First-principles data

crystal  space group  case  theory  formation energy with Fermi level at valence band top (charge 0) [eV]  formation energy with Fermi level at valence band top (charge -1) [eV]
Be2 Se3 Zn1  Cc  Li_Zn defect, under the most favorable growth conditions for the defect  r²SCAN with HSE06 band edges  1.31  1.41